Calculated properties

With r2SCAN, we obtain for Pd₃RhSc₄ (space group P4/mmm) a critical temperature Tc (Coulomb pseudopotential μ* = 0.10) of 0.21 K and a critical temperature Tc (Coulomb pseudopotential μ* = 0.16) of 0.00 K.
With r2SCAN, we obtain for Sc6Ru5Si (space group Cmmm) a critical temperature Tc (Coulomb pseudopotential μ* = 0.10) of 0.00 K and a critical temperature Tc (Coulomb pseudopotential μ* = 0.16) of 0.00 K.
With r2SCAN, we obtain for hexagonal AlPdY a critical temperature Tc (Coulomb pseudopotential μ* = 0.10) of 1.8 K and a critical temperature Tc (Coulomb pseudopotential μ* = 0.16) of 0.53 K.